DFT results

Ag3 Nb1 (Fm-3m, #225) by DFT-r2SCAN → conventional cell volume 276.4 Å³, number of formula units Z 4
Hf2Pt2ZnHg (P-1) by DFT-HSE06 → conventional cell volume 107.9 Å³, number of formula units Z 1, volume per atom 17.99 Å³
NaMg3(HPO4)2(PO4) (C2/c) by DFT-r2SCAN → conventional cell volume (84 atoms) 843.4 Å³
Al1 As4 Ga2 In1 (P-42m, #111) by SOGGA11 → conventional cell volume 193.7 Å³, number of formula units Z 1
ordered Zn0.125Hg0.875Se0.5Te0.5 (P3m1, #156) by DFT-r2SCAN → conventional cell volume 506.7 Å³, number of atoms in the cell 16
Cu2 Na1 O2 (Pnma, #62) by r2SCAN+U → conventional cell volume 236.2 Å³, number of atoms in the cell 20, volume per atom 11.81 Å³
yellow-phase CsSnI3 (Pnma) by PBE0 → conventional cell volume 924.0 Å³, number of atoms in the cell 20
MgAg3Al2 (P4/mmm) by DFT-r2SCAN → conventional cell volume (6 atoms) 100.3 Å³, volume per atom 16.71 Å³
Cu4 In7 Sn1 (P-43m, #215) by DFT-PBE → conventional cell volume (Z = 1) 259.4 Å³, volume per atom 21.62 Å³
As2 Te3 (R-3c, #167) by DFT-PBEsol → conventional cell volume (hexagonal axes) 875.6 Å³, number of atoms in the cell 30
Pb1 Sn5 Te6 (C2/m, #12) by DFT-PBEsol → conventional cell volume 754.7 Å³, number of atoms in the cell 24
Sb2Te3 (R-3m) by PET-OMat-S+D3(BJ) (machine-learned potential) → conventional cell volume (hexagonal axes, 15 atoms) 479.0 Å³